{"formula": "rhombohedral Ba2CaC6O6N6", "sg": "R-3, No. 148", "case": "antisite N on the O sublattice", "xc": "r2SCAN with HSE06 band edges", "zero phonon line (electron capture at charge 0) [eV]": 3.13, "relaxation energy (electron capture at charge 0) [eV]": 1.04, "mean phonon energy (electron capture at charge 0) [meV]": 103, "classical barrier to nonradiative capture (electron capture at charge 0) [eV]": 1.05, "emission peak if radiative (electron capture at charge 0) [eV]": 2.09, "emission width at 300 K (electron capture at charge 0) [eV]": 0.78}
{"formula": "triclinic NaPr(SeO4)2", "sg": "P-1, No. 2", "case": "vacancy on the Pr sublattice", "xc": "r2SCAN with HSE06 band edges", "zero phonon line (electron capture at charge -2) [eV]": 2.89, "relaxation energy (electron capture at charge -2) [eV]": 1.39, "mean phonon energy (electron capture at charge -2) [meV]": 72, "lower bound on the Huang Rhys factor (electron capture at charge -2)": 19.3, "classical barrier to nonradiative capture (electron capture at charge -2) [eV]": 0.40, "emission peak if radiative (electron capture at charge -2) [eV]": 1.50}
{"formula": "tetragonal lithium carbodiimide", "sg": "I4/mmm, No. 139", "case": "O-for-N substitution", "xc": "r2SCAN with HSE06 band edges", "zero phonon line (hole capture at charge 0) [eV]": 2.88, "relaxation energy (hole capture at charge 0) [eV]": 2.35, "mean phonon energy (hole capture at charge 0) [meV]": 82, "lower bound on the Huang Rhys factor (hole capture at charge 0)": 28.8, "classical barrier to nonradiative capture (hole capture at charge 0) [eV]": 0.03}
{"formula": "tungstenite (tungsten disulphide)", "sg": "P63/mmc, No. 194", "case": "Zr-for-W substitution", "xc": "r2SCAN+rVV10 with HSE06 band edges", "remark": "further charges may be stable", "zero phonon line (hole capture at charge -2) [eV]": 0.80, "relaxation energy (hole capture at charge -2) [eV]": 0.01, "emission peak if radiative (hole capture at charge -2) [eV]": 0.79, "emission width at 300 K (hole capture at charge -2) [eV]": 0.05}
{"formula": "orthorhombic Ca2Al2Sn2O9", "sg": "Pbcn, No. 60", "case": "vacancy on the Al sublattice", "xc": "r2SCAN with HSE06 band edges", "remark": "further charges may be stable", "zero phonon line (hole capture at charge -2) [eV]": 2.57, "relaxation energy (hole capture at charge -2) [eV]": 0.75, "mean phonon energy (hole capture at charge -2) [meV]": 59, "lower bound on the Huang Rhys factor (hole capture at charge -2)": 12.7, "classical barrier to nonradiative capture (hole capture at charge -2) [eV]": 1.11, "emission peak if radiative (hole capture at charge -2) [eV]": 1.82}
{"formula": "tetragonal diarsenic pentoxide", "case": "Cr-for-As substitution, at (0.72, 0.72, 0), Wyckoff 4a", "xc": "r2SCAN with HSE06 band edges", "zero phonon line (hole capture at charge 0) [eV]": 1.90, "relaxation energy (hole capture at charge 0) [eV]": 0.93, "mean phonon energy (hole capture at charge 0) [meV]": 84, "lower bound on the Huang Rhys factor (hole capture at charge 0)": 11.1, "classical barrier to nonradiative capture (hole capture at charge 0) [eV]": 0.25, "emission peak if radiative (hole capture at charge 0) [eV]": 0.97}
{"formula": "tetragonal germanium(IV) sulfide", "sg": "I-42d, No. 122", "case": "antisite Ge on the S sublattice", "xc": "r2SCAN with HSE06 band edges", "zero phonon line (electron capture at charge +2) [eV]": 2.17, "relaxation energy (electron capture at charge +2) [eV]": 0.74, "mean phonon energy (electron capture at charge +2) [meV]": 25, "lower bound on the Huang Rhys factor (electron capture at charge +2)": 29.3, "classical barrier to nonradiative capture (electron capture at charge +2) [eV]": 0.68, "emission peak if radiative (electron capture at charge +2) [eV]": 1.43}
{"formula": "monoclinic tin(II) monofluorophosphate", "sg": "P21/c, No. 14", "case": "Li-for-Sn substitution", "xc": "r2SCAN+rVV10 with HSE06 band edges", "remark": "further charges may be stable", "zero phonon line (electron capture at charge 0) [eV]": 3.16, "relaxation energy (electron capture at charge 0) [eV]": 1.52, "mean phonon energy (electron capture at charge 0) [meV]": 63, "classical barrier to nonradiative capture (electron capture at charge 0) [eV]": 0.44, "emission peak if radiative (electron capture at charge 0) [eV]": 1.64, "emission width at 300 K (electron capture at charge 0) [eV]": 0.80}
{"formula": "orthorhombic Sr3TeS2", "sg": "Immm, No. 71", "case": "N-for-Te substitution", "xc": "r2SCAN+rVV10 with HSE06 band edges", "zero phonon line (electron capture at charge 0) [eV]": 1.50, "relaxation energy (electron capture at charge 0) [eV]": 0.77, "mean phonon energy (electron capture at charge 0) [meV]": 18, "lower bound on the Huang Rhys factor (electron capture at charge 0)": 42.9, "classical barrier to nonradiative capture (electron capture at charge 0) [eV]": 0.17, "emission peak if radiative (electron capture at charge 0) [eV]": 0.73}
{"formula": "tetragonal TiSnO4", "sg": "I41md, No. 109", "case": "O interstitial", "xc": "r2SCAN with HSE06 band edges", "remark": "further charges may be stable", "zero phonon line (hole capture at charge -2) [eV]": 2.06, "mean phonon energy (hole capture at charge -2) [meV]": 46, "lower bound on the Huang Rhys factor (hole capture at charge -2)": 27.7, "classical barrier to nonradiative capture (hole capture at charge -2) [eV]": 0.12, "emission peak if radiative (hole capture at charge -2) [eV]": 0.79}
{"formula": "rutile germanium oxide", "sg": "P42/mnm, No. 136", "case": "Ga-for-Ge substitution", "xc": "r2SCAN with HSE06 band edges", "remark": "further charges may be stable", "zero phonon line (electron capture at charge 0) [eV]": 3.07, "relaxation energy (electron capture at charge 0) [eV]": 1.04, "mean phonon energy (electron capture at charge 0) [meV]": 64, "lower bound on the Huang Rhys factor (electron capture at charge 0)": 16.2, "classical barrier to nonradiative capture (electron capture at charge 0) [eV]": 0.99, "emission peak if radiative (electron capture at charge 0) [eV]": 2.03}
{"formula": "hexagonal molybdenum ditelluride", "sg": "P-6m2, No. 187", "case": "vacancy on the Mo sublattice, at (x, y, z) = (0, 0, 0.25), Wyckoff 2g", "xc": "r2SCAN+rVV10 with HSE06 band edges", "remark": "further charges may be stable", "zero phonon line (hole capture at charge -1) [eV]": 0.70, "relaxation energy (hole capture at charge -1) [eV]": 0.10, "mean phonon energy (hole capture at charge -1) [meV]": 12, "lower bound on the Huang Rhys factor (hole capture at charge -1)": 8.5, "classical barrier to nonradiative capture (hole capture at charge -1) [eV]": 0.91, "emission peak if radiative (hole capture at charge -1) [eV]": 0.60}
{"formula": "monoclinic Sr2Hf3O8", "sg": "C2/m, No. 12", "case": "antisite Sr on the Hf sublattice, 4h site at (0, 0.26, 0.5)", "xc": "r2SCAN with HSE06 band edges", "zero phonon line (electron capture at charge -1) [eV]": 4.23, "relaxation energy (electron capture at charge -1) [eV]": 1.28, "mean phonon energy (electron capture at charge -1) [meV]": 46, "lower bound on the Huang Rhys factor (electron capture at charge -1)": 27.7, "classical barrier to nonradiative capture (electron capture at charge -1) [eV]": 1.70, "emission peak if radiative (electron capture at charge -1) [eV]": 2.95}
{"formula": "Mg2TeSe", "sg": "P3m1", "case": "Gd on Mg's site, site 1a at 0 0 0", "xc": "r2SCAN+rVV10 with HSE06 band edges", "remark": "further charges may be stable", "zero phonon line (hole capture at charge 0) [eV]": 2.44, "relaxation energy (hole capture at charge 0) [eV]": 0.31, "mean phonon energy (hole capture at charge 0) [meV]": 28, "lower bound on the Huang Rhys factor (hole capture at charge 0)": 10.9, "classical barrier to nonradiative capture (hole capture at charge 0) [eV]": 3.67, "emission peak if radiative (hole capture at charge 0) [eV]": 2.13}
{"formula": "tetragonal BaSr2F6", "sg": "I4/mmm, No. 139", "case": "vacancy on the F sublattice, Wyckoff position 4d (0, 0.5, 0.25)", "xc": "r2SCAN with HSE06 band edges", "remark": "further charges may be stable", "zero phonon line (hole capture at charge 0) [eV]": 7.04, "mean phonon energy (hole capture at charge 0) [meV]": 33, "emission peak if radiative (hole capture at charge 0) [eV]": 5.39}
{"formula": "tetragonal silver aluminium telluride", "sg": "I-42d, No. 122", "case": "Si-for-Al substitution", "xc": "r2SCAN+rVV10 with HSE06 band edges", "remark": "further charges may be stable", "zero phonon line (hole capture at charge -1) [eV]": 1.32, "relaxation energy (hole capture at charge -1) [eV]": 0.71, "emission peak if radiative (hole capture at charge -1) [eV]": 0.61, "emission width at 300 K (hole capture at charge -1) [eV]": 0.45}
{"formula": "orthorhombic strontium orthogermanate", "sg": "Fddd, No. 70", "case": "F-for-O substitution", "xc": "r2SCAN with HSE06 band edges", "zero phonon line (hole capture at charge -1) [eV]": 3.48, "relaxation energy (hole capture at charge -1) [eV]": 1.43, "mean phonon energy (hole capture at charge -1) [meV]": 47, "lower bound on the Huang Rhys factor (hole capture at charge -1)": 30.3, "classical barrier to nonradiative capture (hole capture at charge -1) [eV]": 0.73, "emission peak if radiative (hole capture at charge -1) [eV]": 2.04}
{"formula": "orthorhombic Ba2SrAs4", "sg": "Fdd2, No. 43", "case": "C-for-As substitution, 16b (0.08, 0, 0.01)", "xc": "r2SCAN+rVV10 with HSE06 band edges", "zero phonon line (hole capture at charge -1) [eV]": 1.02, "relaxation energy (hole capture at charge -1) [eV]": 0.34, "mean phonon energy (hole capture at charge -1) [meV]": 26, "lower bound on the Huang Rhys factor (hole capture at charge -1)": 13.1, "classical barrier to nonradiative capture (hole capture at charge -1) [eV]": 0.34, "emission peak if radiative (hole capture at charge -1) [eV]": 0.68}
{"formula": "monoclinic K3BAs2", "sg": "C2/c, No. 15", "case": "C-for-As substitution", "xc": "r2SCAN+rVV10 with HSE06 band edges", "remark": "further charges may be stable", "zero phonon line (electron capture at charge 0) [eV]": 0.75, "relaxation energy (electron capture at charge 0) [eV]": 0.38, "mean phonon energy (electron capture at charge 0) [meV]": 38, "lower bound on the Huang Rhys factor (electron capture at charge 0)": 9.8, "classical barrier to nonradiative capture (electron capture at charge 0) [eV]": 0.10, "emission peak if radiative (electron capture at charge 0) [eV]": 0.38}
{"formula": "monoclinic Mg3Al14O24", "sg": "Cm, No. 8", "case": "vacancy on the O sublattice, at (0.27, 0, 0.63), Wyckoff 2a", "xc": "r2SCAN with HSE06 band edges", "remark": "further charges may be stable", "zero phonon line (electron capture at charge +2) [eV]": 3.54, "relaxation energy (electron capture at charge +2) [eV]": 1.57, "mean phonon energy (electron capture at charge +2) [meV]": 61, "lower bound on the Huang Rhys factor (electron capture at charge +2)": 25.6, "classical barrier to nonradiative capture (electron capture at charge +2) [eV]": 0.62, "emission peak if radiative (electron capture at charge +2) [eV]": 1.97}
{"formula": "β-gallia", "case": "Zn-for-Ga substitution, atomic position 4i: 0.09, 0, 0.29", "xc": "HSE06", "remark": "further charges may be stable", "zero phonon line (electron capture at charge 0) [eV]": 3.22, "relaxation energy (electron capture at charge 0) [eV]": 1.25, "mean phonon energy (electron capture at charge 0) [meV]": 52, "lower bound on the Huang Rhys factor (electron capture at charge 0)": 23.9, "classical barrier to nonradiative capture (electron capture at charge 0) [eV]": 0.78, "emission peak if radiative (electron capture at charge 0) [eV]": 1.97}
{"formula": "monoclinic Na2CaZrSi2O7F2", "sg": "P21/c, No. 14", "case": "vacancy on the Si sublattice, on the 4e position, fractional coordinates 0.35, 0.62, 0.83", "xc": "r2SCAN with HSE06 band edges", "remark": "further charges may be stable", "zero phonon line (electron capture at charge -3) [eV]": 3.44, "relaxation energy (electron capture at charge -3) [eV]": 1.50, "mean phonon energy (electron capture at charge -3) [meV]": 69, "lower bound on the Huang Rhys factor (electron capture at charge -3)": 21.8, "classical barrier to nonradiative capture (electron capture at charge -3) [eV]": 0.62, "emission peak if radiative (electron capture at charge -3) [eV]": 1.94}
{"formula": "monoclinic SrSn(PO4)2", "sg": "C2/c, No. 15", "case": "antisite Sn on the Sr sublattice", "xc": "r2SCAN with HSE06 band edges", "remark": "further charges may be stable", "zero phonon line (electron capture at charge +1) [eV]": 4.32, "relaxation energy (electron capture at charge +1) [eV]": 1.25, "mean phonon energy (electron capture at charge +1) [meV]": 68, "lower bound on the Huang Rhys factor (electron capture at charge +1)": 18.4, "classical barrier to nonradiative capture (electron capture at charge +1) [eV]": 1.88, "emission peak if radiative (electron capture at charge +1) [eV]": 3.07}
{"formula": "orthorhombic BaAuSF", "sg": "Cmme, No. 67", "case": "H interstitial", "xc": "r2SCAN with HSE06 band edges", "zero phonon line (hole capture at charge 0) [eV]": 1.36, "relaxation energy (hole capture at charge 0) [eV]": 0.37, "mean phonon energy (hole capture at charge 0) [meV]": 31, "lower bound on the Huang Rhys factor (hole capture at charge 0)": 11.7, "classical barrier to nonradiative capture (hole capture at charge 0) [eV]": 0.67, "emission peak if radiative (hole capture at charge 0) [eV]": 0.99}